Computed values

Within r²SCAN, CsZnPdF5 (Imma, #74) is found to have a Pd–F nearest-neighbor distance of 1.97 Å, a Zn–F nearest-neighbor distance of 2.03 Å and a Cs–F nearest-neighbor distance of 2.96 Å.

Within r²SCAN, ZrTiAs2Te2 (Imm2) is found to have a mean atomic volume of 21.7 Å³/atom.

SrLaPt2Zn2 (P-3m1, #164) was studied in r²SCAN, where its formation enthalpy equals -0.87 eV per atom.

Within r²SCAN, Sr2In5Sn (I4mm, #107) is found to have a compression modulus of 32 GPa.

The (10-1) surface of Mn2FeC (P21/c) was studied in r²SCAN, where its electron work function equals 4.44 eV.

Within r²SCAN, Ho2Co3Ge5 (C2/c, #15) is found to have a Ho 5d contribution to N(E_F) in states per eV per Ho atom of 0.39, a Co 3d contribution to N(E_F) in states per eV per Co atom of 0.70, a Ge 4s contribution to N(E_F) in states per eV per Ge atom of 0.022 and a Ge 4p contribution to N(E_F) in states per eV per Ge atom of 0.19.

Na2AcScTe4 (P2/m, #10) was studied in r2SCAN+rVV10, where its formation enthalpy equals -1.48 eV per atom.

Tl2WBr8 (C2/m) was studied in r2SCAN+rVV10, where its W–Br nearest-neighbor distance equals 2.45 Å and its Tl–Br nearest-neighbor distance equals 2.96 Å.